Formula; Space group; Functional; Result
CsPrTeCl₂; Pnma; r²SCAN+rVV10; "unit cell volume 724.8 Å³; number of atoms in the cell 20"
AlTaO₃; C2/m; r2SCAN meta-GGA; unit cell volume (Z = 8) 682.4 Å³
vanadium dioxide (VO₂); Pnma; GGA-PBEsol; "unit cell volume (12 atoms) 187.0 Å³; volume per atom 15.58 Å³"
InAl₇N₅P₃; Pm; r2SCAN meta-GGA; "unit cell volume 229.0 Å³; number of formula units Z 1"
LiMg₂Ag; Fm3̄m; GGA-PBE; "unit cell volume 297.9 Å³; number of atoms in the cell 16; volume per atom 18.62 Å³"
A15 Ti₃Ir; -; GGA-PBEsol; unit cell volume (8 atoms) 121.6 Å³
PdNi₃; Fm3̄m; EAM (force field); "unit cell volume 198.1 Å³; number of formula units Z 4; volume per atom 12.38 Å³"
Mo₂GaC; R3m; GGA-PBEsol; "unit cell volume (hexagonal axes) 155.0 Å³; number of formula units Z 3"